DFT results

crystal  symmetry  system  functional  result
NaZnHSe  R-3m  evaluated at temperature T = 300 K  DFT-r2SCAN  50% thermal conductivity accumulation frequency 58 cm^-1; 90% thermal conductivity accumulation frequency 91 cm^-1
Sr2CuO2I2  I4/mmm  evaluated at temperature T = 600 K  r2SCAN+rVV10  50% thermal conductivity accumulation frequency 46 cm^-1; 90% thermal conductivity accumulation frequency 198 cm^-1
Co3NiSi8  Pm-3m  evaluated at temperature T = 300 K  DFT-r2SCAN  50% thermal conductivity accumulation frequency 131 cm^-1; 90% thermal conductivity accumulation frequency 290 cm^-1
RbMgAuSe2  Cmme  evaluated at temperature T = 300 K  r2SCAN+rVV10  50% thermal conductivity accumulation frequency 43 cm^-1; 90% thermal conductivity accumulation frequency 283 cm^-1
wesselsite (SrCuSi4O10)  -  evaluated at temperature T = 300 K  DFT-r2SCAN  90% thermal conductivity accumulation frequency 510 cm^-1
orthorhombic AgGaS2  -  evaluated at temperature T = 300 K  DFT-r2SCAN  50% thermal conductivity accumulation frequency 26 cm^-1; 90% thermal conductivity accumulation frequency 121 cm^-1
Sr2GdBiO6  P21/c  at 600 K  DFT-r2SCAN  50% thermal conductivity accumulation frequency 49 cm^-1; 90% thermal conductivity accumulation frequency 153 cm^-1
Y2Ag2Te3Se  Cm  evaluated at temperature T = 300 K  r2SCAN+rVV10  50% thermal conductivity accumulation frequency 23 cm^-1; 90% thermal conductivity accumulation frequency 134 cm^-1
CaY2Te4  Imma  evaluated at temperature T = 600 K  r2SCAN+rVV10  50% thermal conductivity accumulation frequency 37 cm^-1; 90% thermal conductivity accumulation frequency 102 cm^-1
Tb2SnS5  Pbam  evaluated at temperature T = 600 K  DFT-r2SCAN  50% thermal conductivity accumulation frequency 50 cm^-1; 90% thermal conductivity accumulation frequency 147 cm^-1
Y2SiO4S  Pbcm  evaluated at temperature T = 600 K  DFT-r2SCAN  50% thermal conductivity accumulation frequency 76 cm^-1; 90% thermal conductivity accumulation frequency 301 cm^-1
Ca2Ge3O8  C2/m  at 300 K  DFT-r2SCAN  50% thermal conductivity accumulation frequency 72 cm^-1; 90% thermal conductivity accumulation frequency 207 cm^-1
CsTmCdTe3  Cmcm  evaluated at temperature T = 300 K  r2SCAN+rVV10  50% thermal conductivity accumulation frequency 31 cm^-1; 90% thermal conductivity accumulation frequency 77 cm^-1
WTe2  P-6m2  evaluated at temperature T = 300 K  r2SCAN+rVV10  50% thermal conductivity accumulation frequency 46 cm^-1; 90% thermal conductivity accumulation frequency 79 cm^-1
AlAsO3  R-3  evaluated at temperature T = 300 K  r2SCAN+rVV10  50% thermal conductivity accumulation frequency 70 cm^-1; 90% thermal conductivity accumulation frequency 186 cm^-1
MnCrO4  Cmcm  at 600 K  r2SCAN+U  50% thermal conductivity accumulation frequency 76 cm^-1; 90% thermal conductivity accumulation frequency 183 cm^-1
PtSe  P42/mmc  at 600 K  DFT-r2SCAN  50% thermal conductivity accumulation frequency 46 cm^-1; 90% thermal conductivity accumulation frequency 100 cm^-1
Ca6S5  C2/m  evaluated at temperature T = 300 K  r2SCAN+rVV10  50% thermal conductivity accumulation frequency 85 cm^-1; 90% thermal conductivity accumulation frequency 185 cm^-1
MgZnSi2O6  C2/c  evaluated at temperature T = 600 K  DFT-r2SCAN  50% thermal conductivity accumulation frequency 80 cm^-1; 90% thermal conductivity accumulation frequency 468 cm^-1
Cs3BiSe3  P213  evaluated at temperature T = 300 K  r2SCAN+rVV10  50% thermal conductivity accumulation frequency 13 cm^-1; 90% thermal conductivity accumulation frequency 54 cm^-1
Na2VOF4  C2/c  at 300 K  r2SCAN+U  50% thermal conductivity accumulation frequency 46 cm^-1; 90% thermal conductivity accumulation frequency 209 cm^-1
Ca2SiS4  Pnma  evaluated at temperature T = 300 K  DFT-r2SCAN  50% thermal conductivity accumulation frequency 50 cm^-1; 90% thermal conductivity accumulation frequency 143 cm^-1
Ca2YSbO6  Pc  at 300 K  DFT-r2SCAN  50% thermal conductivity accumulation frequency 74 cm^-1; 90% thermal conductivity accumulation frequency 354 cm^-1
IrSbTe  P213  evaluated at temperature T = 300 K  DFT-r2SCAN  50% thermal conductivity accumulation frequency 65 cm^-1; 90% thermal conductivity accumulation frequency 129 cm^-1